Within HSE, MoNb$_2$Al$_9$ [Fmmm] is found to have a unit cell volume of 739.5 Å³ and a number of formula units Z of 4.
Li$_{12}$WMoN$_8$ [P$\bar{4}$m2] was studied in GGA-PBEsol, where its unit cell volume equals 214.2 Å³ and its number of atoms in the cell equals 22.
Na$_2$Mg$_2$PSb [P4mm] was studied in vdW-DF-C09, where its conventional cell volume equals 145.3 Å³ and its number of formula units Z equals 1.
Within r²SCAN, Heusler Pd$_2$ZrSn is found to have a unit cell volume of 287.7 Å³ and a number of formula units Z of 4.